DFT results

Compound, Space group, Case, Functional, Remark, CBM effective mass [mₑ]
C14H12O8S4, "P-1, triclinic", "ε_[100] = +2.4%, uniaxial", r²SCAN+D3(BJ), doubtful: the result may have an error that comes from the set-up or the analysis, 3.45